Computed values

When Ir₅Ni₅Ba₆Rb₄O₃₀ (R3̄m) is calculated with r²SCAN, the energy above competing phases is 34 meV/atom, the cohesive energy is 4.79 eV/atom and the states at Fermi level is 0.26 per eV per atom.